{"compound": "Nb14RhIr", "space_group": "Cmmm", "method": "DFT-r2SCAN", "electrons per atom (filled shells, Nb 4d)": 4.2, "band centre from the Fermi level (filled shells, Nb 4d) [eV]": -1.88, "electrons per atom (filled shells, Rh 4d)": 8.2, "band centre from the Fermi level (filled shells, Rh 4d) [eV]": -3.28, "electrons per atom (filled shells, Ir 5d)": 7.8, "band centre from the Fermi level (filled shells, Ir 5d) [eV]": -3.63}
{"compound": "K4MgPu3O12", "space_group": "Im-3m", "method": "r²SCAN+U", "electrons per atom (filled shells, K 3p)": 6.0, "band centre from the valence band top (filled shells, K 3p) [eV]": -12.31, "electrons per atom (filled shells, Pu 6d)": 1.6, "band centre from the valence band top (filled shells, Pu 6d) [eV]": -3.76, "electrons per atom (filled shells, Pu 5f)": 4.7, "band centre from the valence band top (filled shells, Pu 5f) [eV]": -2.22}
{"compound": "ScMg2Au4Al", "space_group": "R-3m", "method": "DFT-r2SCAN", "electrons per atom (filled shells, Sc 3d)": 2.0, "band centre from the Fermi level (filled shells, Sc 3d) [eV]": -2.53, "electrons per atom (filled shells, Au 5d)": 9.7, "band centre from the Fermi level (filled shells, Au 5d) [eV]": -5.29, "electrons per atom (filled shells, Al 3p)": 2.8, "band centre from the Fermi level (filled shells, Al 3p) [eV]": -4.08}
{"compound": "La2Mg3Pd2Al", "space_group": "Cm", "method": "DFT-r2SCAN", "electrons per atom (filled shells, La 5d)": 2.5, "band centre from the Fermi level (filled shells, La 5d) [eV]": -1.96, "electrons per atom (filled shells, La 4f)": 0.2, "band centre from the Fermi level (filled shells, La 4f) [eV]": -1.66, "electrons per atom (filled shells, Pd 4d)": 9.4, "band centre from the Fermi level (filled shells, Pd 4d) [eV]": -3.54}
{"compound": "AgScSnSeS2", "space_group": "Cmcm", "method": "DFT-r2SCAN", "electrons per atom (filled shells, Ag 4d)": 9.7, "band centre from the valence band top (filled shells, Ag 4d) [eV]": -4.14, "electrons per atom (filled shells, Sc 3d)": 1.6, "electrons per atom (filled shells, Sn 5s)": 1.8, "band centre from the valence band top (filled shells, Sn 5s) [eV]": -6.10, "electrons per atom (filled shells, Sn 5p)": 1.8}
{"compound": "C4H14N2O10S2V", "space_group": "P-1", "method": "r²SCAN+U+rVV10", "electrons per atom (filled shells, N 2p)": 3.4, "band centre from the valence band top (filled shells, N 2p) [eV]": -7.83, "electrons per atom (filled shells, H 1s)": 0.5, "band centre from the valence band top (filled shells, H 1s) [eV]": -6.69, "electrons per atom (filled shells, V 3d)": 3.0, "band centre from the valence band top (filled shells, V 3d) [eV]": -3.14}
{"compound": "BaMn2Ru4O11", "space_group": "C2/c", "method": "r²SCAN+U", "electrons per atom (filled shells, O 2p)": 4.9, "band centre from the Fermi level (filled shells, O 2p) [eV]": -4.93}
{"compound": "VIr5Al4", "space_group": "P4/mmm", "method": "DFT-r2SCAN", "electrons per atom (filled shells, V 3d)": 3.8, "band centre from the Fermi level (filled shells, V 3d) [eV]": -2.35, "electrons per atom (filled shells, Ir 5d)": 8.1, "band centre from the Fermi level (filled shells, Ir 5d) [eV]": -3.84, "electrons per atom (filled shells, Al 3p)": 2.2, "band centre from the Fermi level (filled shells, Al 3p) [eV]": -5.42}
{"compound": "Fr3LaNb2O8", "space_group": "P-3m1", "method": "DFT-r2SCAN", "electrons per atom (filled shells, O 2p)": 4.9, "band centre from the valence band top (filled shells, O 2p) [eV]": -1.16}
{"compound": "TiV4W3", "space_group": "P4/mmm", "method": "DFT-r2SCAN", "electrons per atom (filled shells, Ti 3d)": 2.9, "band centre from the Fermi level (filled shells, Ti 3d) [eV]": -1.48, "electrons per atom (filled shells, V 3d)": 3.9, "band centre from the Fermi level (filled shells, V 3d) [eV]": -1.52, "electrons per atom (filled shells, W 5d)": 5.1, "band centre from the Fermi level (filled shells, W 5d) [eV]": -2.14}
{"compound": "Ta4AuZnC2", "space_group": "P-6m2", "method": "DFT-r2SCAN", "electrons per atom (filled shells, Ta 5d)": 4.0, "band centre from the Fermi level (filled shells, Ta 5d) [eV]": -3.39, "electrons per atom (filled shells, Au 5d)": 9.5, "band centre from the Fermi level (filled shells, Au 5d) [eV]": -5.03, "electrons per atom (filled shells, Zn 3d)": 9.9, "band centre from the Fermi level (filled shells, Zn 3d) [eV]": -6.93}
{"compound": "ErMoO4Cl", "space_group": "C2/m", "method": "DFT-r2SCAN", "electrons per atom (filled shells, Er 5d)": 1.2, "band centre from the valence band top (filled shells, Er 5d) [eV]": -3.27, "electrons per atom (filled shells, Mo 4d)": 3.4, "band centre from the valence band top (filled shells, Mo 4d) [eV]": -4.69, "electrons per atom (filled shells, O 2p)": 4.7, "band centre from the valence band top (filled shells, O 2p) [eV]": -3.00}
{"compound": "LaEuPd2", "space_group": "Amm2", "method": "DFT-r2SCAN", "electrons per atom (filled shells, La 5d)": 2.0, "band centre from the Fermi level (filled shells, La 5d) [eV]": -2.29, "electrons per atom (filled shells, La 4f)": 0.2, "band centre from the Fermi level (filled shells, La 4f) [eV]": -2.32, "electrons per atom (filled shells, Eu 5d)": 1.5, "band centre from the Fermi level (filled shells, Eu 5d) [eV]": -2.20}
{"compound": "Ga4GeSe7", "space_group": "Pc", "method": "r²SCAN+rVV10", "electrons per atom (filled shells, Se 4p)": 4.4, "band centre from the valence band top (filled shells, Se 4p) [eV]": -2.39}
{"compound": "Cs2TiSb2", "space_group": "Ibam", "method": "r²SCAN+rVV10", "electrons per atom (filled shells, Sb 5p)": 4.2, "band centre from the valence band top (filled shells, Sb 5p) [eV]": -1.71}
{"compound": "Na8OBr3Cl3", "space_group": "R-3m", "method": "r²SCAN+rVV10", "electrons per atom (filled shells, O 2p)": 5.5, "band centre from the valence band top (filled shells, O 2p) [eV]": -0.14, "electrons per atom (filled shells, Br 4p)": 5.7, "band centre from the valence band top (filled shells, Br 4p) [eV]": -2.56, "electrons per atom (filled shells, Cl 3p)": 5.8, "band centre from the valence band top (filled shells, Cl 3p) [eV]": -3.20}
{"compound": "Sc2PtGa2", "space_group": "P4/mbm", "method": "DFT-r2SCAN", "electrons per atom (filled shells, Ga 4p)": 2.6, "band centre from the Fermi level (filled shells, Ga 4p) [eV]": -2.64}
{"compound": "TiAgZn", "space_group": "P4/nmm", "method": "DFT-r2SCAN", "electrons per atom (filled shells, Ti 3d)": 3.0, "band centre from the Fermi level (filled shells, Ti 3d) [eV]": -1.25, "electrons per atom (filled shells, Ag 4d)": 9.9, "band centre from the Fermi level (filled shells, Ag 4d) [eV]": -5.02, "electrons per atom (filled shells, Zn 3d)": 10, "band centre from the Fermi level (filled shells, Zn 3d) [eV]": -7.50}
{"compound": "BaAg2In2", "space_group": "C2/c", "method": "DFT-r2SCAN", "electrons per atom (filled shells, In 5p)": 2.5, "band centre from the Fermi level (filled shells, In 5p) [eV]": -2.19}
{"compound": "Rh2ZrGa", "space_group": "Fm-3m", "method": "DFT-r2SCAN", "electrons per atom (filled shells, Ga 4p)": 2.3, "band centre from the Fermi level (filled shells, Ga 4p) [eV]": -3.91}
{"compound": "LiTlPb2Br6", "space_group": "R3", "method": "r²SCAN+rVV10", "electrons per atom (filled shells, Tl 6s)": 2.0, "band centre from the valence band top (filled shells, Tl 6s) [eV]": -3.52, "electrons per atom (filled shells, Tl 6p)": 0.8, "electrons per atom (filled shells, Pb 6s)": 2.0, "band centre from the valence band top (filled shells, Pb 6s) [eV]": -6.69, "electrons per atom (filled shells, Pb 6p)": 1.4}
{"compound": "CrRu5Ga4", "space_group": "P4/mmm", "method": "DFT-r2SCAN", "electrons per atom (filled shells, Cr 3d)": 4.9, "band centre from the Fermi level (filled shells, Cr 3d) [eV]": -2.39, "electrons per atom (filled shells, Ru 4d)": 7.4, "band centre from the Fermi level (filled shells, Ru 4d) [eV]": -2.31, "electrons per atom (filled shells, Ga 4s)": 0.9, "band centre from the Fermi level (filled shells, Ga 4s) [eV]": -7.54}
{"compound": "Nb2RhPt", "space_group": "P4/mmm", "method": "DFT-r2SCAN", "electrons per atom (filled shells, Nb 4d)": 4.2, "band centre from the Fermi level (filled shells, Nb 4d) [eV]": -2.46, "electrons per atom (filled shells, Rh 4d)": 8.2, "band centre from the Fermi level (filled shells, Rh 4d) [eV]": -2.91, "electrons per atom (filled shells, Pt 5d)": 8.8, "band centre from the Fermi level (filled shells, Pt 5d) [eV]": -4.15}
{"compound": "C28H29NO5", "space_group": "P1", "method": "r²SCAN+rVV10", "electrons per atom (filled shells, N 2p)": 3.4, "band centre from the valence band top (filled shells, N 2p) [eV]": -5.18}